cubic H₄Si (I4̄3m)
functional: r2SCAN+D3(BJ)
remark: doubtful: two programs disagree under rev-vdW-DF2
unit cell volume (Z = 2): 128.2 Å³

PbHg2SSe2 (P-3m1)
functional: PBE
cell volume (6 atoms): 150.2 Å³

trigonal LiO₆SbW (P312)
functional: r2SCAN
cell volume: 110.2 Å³
number of atoms in the cell: 9
volume per atom: 12.25 Å³

cubic GeNNd₃ (Pm3̄m)
functional: r2SCAN
cell volume V: 117.3 Å³
number of atoms in the cell: 5